Calculated properties

[DFT-r2SCAN] rhombohedral CuVO2 (R-3m) (remark: the magnetic order is undecided): total magnetic moment = 0.00 μB/formula unit
[DFT-PBEsol] tetragonal CoScN (P4/mmm): total magnetic moment = 1.09 μB/formula unit
[r2SCAN+D4] hexagonal WMo2Se6 (P-62m): total magnetic moment = 0.00 μB/formula unit
[r2SCAN+rVV10] Cs4Mg3H10 (I4/mmm): total magnetic moment = 0.00 μB/formula unit
[DFT-r2SCAN] ThTiN2 (Cmcm): total magnetic moment = 0.00 μB/formula unit
[DFT-r2SCAN] GdY2Zn3 (P4/mmm): total magnetic moment = 7.96 μB/formula unit
[r2SCAN+rVV10] orthorhombic RbCeCuSe3 (Cmcm): total magnetic moment = 0.00 μB/formula unit
[DFT-PBEsol] tetragonal HfNbO4 (I41md): total magnetic moment = 1.00 μB/formula unit
[r2SCAN+rVV10] Ti2Ni3Bi3 (Cc): total magnetic moment = 0.00 μB/formula unit
[DFT-r2SCAN] orthorhombic Sc5Zr3 (Amm2) (remark: the magnetic order is undecided): total magnetic moment = 1.61 μB/formula unit
[r2SCAN+rVV10] tetragonal PbFeSb2Te5 (P42/m): total magnetic moment = 0.00 μB/formula unit
[PBEsol+SOC] tetragonal MgEr2 (I4/mmm) (remark: another spin order may be lower): total magnetic moment = 4.3 μB/formula unit
[DFT (LDA)] rhombohedral NiMoF6 (R-3) (remark: doubtful: it relaxed to a cell whose proportions differ from the given one's by over 8%): total magnetic moment = 0.00 μB/formula unit
[DFT-r2SCAN] cubic VFe14Ge (Pm-3m): total magnetic moment = 33.32 μB/formula unit
[rVV10] L21-Ni2TiAl: total magnetic moment = 0.00 μB/formula unit
[DFT-r2SCAN] trigonal EuZn2P2 (P-3m1) (remark: the magnetic order is undecided): total magnetic moment = 7.0 μB/formula unit
[DFT-HSE06] hexagonal Na3BO3 (sodium orthoborate) (P63/m): total magnetic moment = 0.00 μB/formula unit
[DFT-r2SCAN] tetragonal CoAg2Cu (P4/mmm) (remark: another spin order may be lower): total magnetic moment = 1.97 μB/formula unit
[DFT-PBE] CaMgTi4O8 (Amm2): total magnetic moment = 0.33 μB/formula unit
[r2SCAN+U+rVV10] tetragonal ZnCoI4 (I41/a): total magnetic moment = 0.00 μB/formula unit
[DFT-r2SCAN] tetragonal CaZnAl3 (I4mm): total magnetic moment = 0.00 μB/formula unit
[DFT-r2SCAN] tetragonal KClO3 (potassium chlorate) (I-42m): total magnetic moment = 0.00 μB/formula unit
[r2SCAN+rVV10] tetragonal RaThSbS (P4/nmm): total magnetic moment = 0.00 μB/formula unit
[r2SCANh] monoclinic AgAuTeS3 (P21/c): total magnetic moment = 0.00 μB/formula unit
[r2SCAN+rVV10] monoclinic BeSnF4 (C2/c): total magnetic moment = 0.00 μB/formula unit
[DFT-r2SCAN] orthorhombic ScIn2Te4 (Cmmm): total magnetic moment = 0.00 μB/formula unit
[DFT-r2SCAN] tetragonal Ca2LaN (P4/nmm) (remark: the magnetic order is undecided): total magnetic moment = 0.5 μB/formula unit
[DFT-r2SCAN] full-Heusler Co2MnSi: total magnetic moment = 5.0 μB/formula unit
[r2SCAN+rVV10] orthorhombic Al2Se2S (Imm2): total magnetic moment = 0.00 μB/formula unit
[DFT-r2SCAN] rhombohedral ScHfPt6 (R-3m): total magnetic moment = 0.00 μB/formula unit
[DFT (LDA)] La2SiP (Cmcm): total magnetic moment = 0.00 μB/formula unit
[DFT (LDA)] tetragonal Ta5Mn4Fe (P4/mmm): total magnetic moment = 0.46 μB/formula unit